| Compound | Space group | Theory | ΔH_f [eV/atom] |
|---|---|---|---|
| IrLa4Te3 | Cmmm, No. 65 | r2SCAN+rVV10 | -1.56 |
| GaFe4Ta3 | R-3m, No. 166 | r2SCAN | -0.10 |
| In2GaF8 | C2/m | r2SCAN | -2.67 |
| TaLi6KO6 | R-3m, No. 166 | r2SCAN | -2.39 |